DFT results

We ran HSE06 on interstitial H (H_i) in a-HfO2 (avg. over sites, EF = 0 at the VBM, H2 molecule reference) (remark: this method failed its lab check; a learned potential made the glass) and found that its defect formation enthalpy in charge state +1 is -3.25 eV and its defect formation enthalpy in charge state -1 is 4.21 eV.
When Si-site Ti (Ti_Si) in a-Si2N2O (site average, Fermi energy at the valence-band edge, reference phases ω-Ti and pure Si) is calculated with r²SCAN (remark: the same calculation in HSE06 failed its lab check in oxides; a learned potential made the glass), the defect formation enthalpy in charge state +1 is -0.05 eV, the defect formation enthalpy in charge state 0 is -0.15 eV, the defect formation enthalpy in charge state -1 is 2.33 eV and the defect formation enthalpy in charge state -2 is 5.71 eV.
We ran RPA+ on HSE06's orbitals on a neutral vacant O site (Va_O) (on the site with bonds of Al 1.80, Al 1.94, Al 2.00, Al 2.00 Å) in θ-Al2O3 (q=0) (remark: this method missed its lab check) and found that its E_f (μ = 1/2 E(O2), free molecule) is 7.38 eV.
We ran r²SCAN on Zr on Sn's site in amorphous ZnSnO3 (mean over sites, Fermi level at the valence band's top, against ω-Zr and grey Sn) (remark: the same calculation in HSE06 failed its lab check; a learned potential made the glass) and found that its defect formation enthalpy in charge state +1 is -5.21 eV and its defect formation enthalpy in charge state 0 is -5.37 eV.